{"formula": "AlZnRh4Fe2", "sg": "P4/mmm", "xc": "r2SCAN meta-GGA", "optical reflectivity R at 450 nm [%]": 61, "optical reflectivity R at 550 nm [%]": 59, "optical reflectivity R at 633 nm [%]": 57, "optical reflectivity R at 650 nm [%]": 57}
{"formula": "AlMg3Ba4", "sg": "P4/mmm", "xc": "r2SCAN meta-GGA", "optical reflectivity R at 450 nm [%]": 55, "optical reflectivity R at 550 nm [%]": 57, "optical reflectivity R at 633 nm [%]": 51, "optical reflectivity R at 650 nm [%]": 50}
{"formula": "Ba2Pt4In3Sb", "sg": "P-4m2", "xc": "r2SCAN meta-GGA", "optical reflectivity R at 450 nm [%]": 47, "optical reflectivity R at 550 nm [%]": 61, "optical reflectivity R at 633 nm [%]": 65, "optical reflectivity R at 650 nm [%]": 65}
{"formula": "Al7Ag2La2Ca", "sg": "R-3m", "xc": "r2SCAN meta-GGA", "optical reflectivity R at 450 nm [%]": 62, "optical reflectivity R at 550 nm [%]": 62, "optical reflectivity R at 633 nm [%]": 62, "optical reflectivity R at 650 nm [%]": 62}